First-principles data

We ran r²SCAN on HfRhIrCu (Pmmm, no. 47) and found that its mean Bader charge (Hf) is 1.79 e, its mean Bader charge (Rh) is -0.69 e, its mean Bader charge (Ir) is -1.08 e and its mean Bader charge (Cu) is -0.02 e.